CrVO4-type vanadium(III) phosphate was studied in G₀W₀@HSE06, where its smallest direct QP gap between same-spin bands from one-shot GW on HSE06 equals 4.29 eV, its energy separation between spin-up and spin-down conduction band minima from one-shot GW on HSE06 equals 0.00 eV, its QP energy gap Eg from HSE06-based G0W0 equals 4.29 eV and its VBM spin splitting (G0W0, HSE06 starting point) equals 0.00 eV.